With r²SCAN+SOC, we obtain for ordered Ge0.9Si0.1 (I-4) an orientationally averaged effective hole mass (harmonic average) of 0.069 m_e. Calculations on β-tetrathiafulvalene (C6H4S4) (external pressure of 1.5 GPa) with SCAN yield an orientationally averaged effective hole mass (harmonic average) of 2.225 m_e. Calculations on Cl6 Fr2 Te1 (Fm-3m) (+1.6% isotropic strain within the (110) plane) with r²SCAN (remark: doubtful) yield an orientationally averaged effective hole mass (harmonic average) of 2.498 m_e. Calculations on Au3 Cu1 S2 (I4_1/amd) with r²SCAN yield an orientationally averaged effective hole mass (harmonic average) of 0.187 m_e. With rVV10, we obtain for C4H12Ag2N4O8Pt (P2_1/c) (external pressure of 1 GPa) (remark: doubtful) an orientationally averaged effective hole mass (harmonic average) of 0.908 m_e. Calculations on Ag3 In1 O8 P2 (C2/m) (+3% equibiaxial strain in (001), other strain components zero) with GGA-PBEsol (remark: doubtful) yield an orientationally averaged effective hole mass (harmonic average) of 4.800 m_e. With TM, we obtain for xenon (Fm-3m) (external pressure of 4.5 GPa) an orientationally averaged effective hole mass (harmonic average) of 0.830 m_e. With GGA-PBEsol, we obtain for Mg3ZnO4 (R-3m) an orientationally averaged effective hole mass (harmonic average) of 1.103 m_e. Calculations on As1 Cu2 K4 Sb1 (Amm2) (-1% [100] uniaxial strain) with r²SCAN (remark: doubtful) yield an orientationally averaged effective hole mass (harmonic average) of 1.674 m_e. With LDA, we obtain for silica (P6_222) (-1.6% [0001] uniaxial strain) (remark: doubtful) an orientationally averaged effective hole mass (harmonic average) of 2.356 m_e. Calculations on Ag1 Au3 Bi4 O8 (R-3m) with GGA-PBEsol yield an orientationally averaged effective hole mass (harmonic average) of 1.009 m_e, a Voigt–Reuss–Hill shear modulus of 16.75 GPa, a Young's modulus (Voigt–Reuss–Hill average) of 47.66 GPa, a single-crystal elastic constant C11 of 125.9 GPa and a single-crystal elastic constant C12 of 68.40 GPa. With GGA-PBEsol, we obtain for ordered Ga0.2Al0.8N (I4/m) (-4.5% strain along [100], no Poisson relaxation) an orientationally averaged effective hole mass (harmonic average) of 0.643 m_e, an E(ε) − E(0) of 30.39 meV atom⁻¹ and a uniaxial tensile stress (negative in compression) of -27.05 GPa. Calculations on Li1 Lu1 Ni1 Pb1 (F-43m) (+1.5% equibiaxial strain in (001), other strain components zero) with r²SCAN yield an orientationally averaged effective hole mass (harmonic average) of 0.207 m_e, an E(ε) − E(0) of 4.615 meV atom⁻¹ and a mean in-plane stress σ_∥ (positive = tensile) of 2.744 GPa. Calculations on Al2 Ga1 N1 P2 (Cm) with MGGAC yield an orientationally averaged effective hole mass (harmonic average) of 0.498 m_e. With TASK, we obtain for Br4 Cl2 Cs1 Li1 Te1 (C2) (remark: doubtful) an orientationally averaged effective hole mass (harmonic average) of 6.223 m_e. With GLLB-SC, we obtain for silver bifluoride (P6_3/mmc) (+1.6% isotropic strain within the (0001) plane) (remark: doubtful: the differences between the cells may be largely numerical noise or rounding) an orientationally averaged effective hole mass (harmonic average) of 4.976 m_e. With MS1, we obtain for Pt2 S6 Se1 Te1 Ti2 (Cm) an orientationally averaged effective hole mass (harmonic average) of 0.704 m_e. With PBEsol+D3(BJ), we obtain for In5As3S3 (Pmm2) (remark: doubtful: the gap is so narrow that the bands may be inverted) an orientationally averaged effective hole mass (harmonic average) of 0.094 m_e. With rev-vdW-DF2, we obtain for ZnGeSe2 (R3m) an orientationally averaged effective hole mass (harmonic average) of 0.670 m_e, a Voigt–Reuss–Hill shear modulus of 20.86 GPa, a Young's modulus (Voigt–Reuss–Hill average) of 54.42 GPa, a single-crystal elastic constant C11 of 78.82 GPa and a single-crystal elastic constant C12 of 36.94 GPa. With GLLB-SC, we obtain for S2 Se2 Sn1 Zr1 (P3m1) (+2.4% isotropic strain within the (0001) plane) an orientationally averaged effective hole mass (harmonic average) of 0.751 m_e. With TASK, we obtain for Ag3 F7 Ti1 (R3m) (remark: doubtful) an orientationally averaged effective hole mass (harmonic average) of 4.307 m_e. With r²SCAN+SOC, we obtain for C24H56BiI9N4 (P-1) (+3% [010] uniaxial strain) an orientationally averaged effective hole mass (harmonic average) of 3.952 m_e. Calculations on tetragonal strontium stannate (I4/mcm) (-1.2% [110] uniaxial strain) with GGA-PBEsol (remark: doubtful) yield an orientationally averaged effective hole mass (harmonic average) of 1.917 m_e. Calculations on Cd5PbS3Se3 (P3m1) with r²SCAN+D3(BJ) yield an orientationally averaged effective hole mass (harmonic average) of 0.459 m_e. With LDA, we obtain for Al1 Ir1 Mg1 Zr1 (F-43m) an orientationally averaged effective hole mass (harmonic average) of 0.611 m_e, a Voigt–Reuss–Hill shear modulus of 66.55 GPa, a Young's modulus (Voigt–Reuss–Hill average) of 175.1 GPa, a single-crystal elastic constant C11 of 202.8 GPa and a single-crystal elastic constant C12 of 135.9 GPa. With r²SCAN, we obtain for Au1 C4 Cs2 Cu1 (P4/mmm) (remark: doubtful) an orientationally averaged effective hole mass (harmonic average) of 0.828 m_e. With r²SCAN+rVV10, we obtain for Al1 Pd2 Sb1 Zr2 (I-42d) (remark: doubtful) an orientationally averaged effective hole mass (harmonic average) of 0.646 m_e. With mBJ, we obtain for Hf3 O10 Pb4 (I4/mmm) an orientationally averaged effective hole mass (harmonic average) of 0.710 m_e. Calculations on Ca1 Nb2 Se6 (C2/m) with LDA (remark: doubtful: the gap is so narrow that the bands may be inverted) yield an orientationally averaged effective hole mass (harmonic average) of 0.253 m_e. With optB88-vdW, we obtain for Cd2 Mg4 S2 Se1 Te3 (Cm) an orientationally averaged effective hole mass (harmonic average) of 0.348 m_e. With r²SCAN+D3(BJ), we obtain for SnPt2S6 (C2/m) an orientationally averaged effective hole mass (harmonic average) of 1.205 m_e. Calculations on Mg4SnSe5 (Imm2) with GGA-PBEsol (remark: doubtful) yield an orientationally averaged effective hole mass (harmonic average) of 2.184 m_e.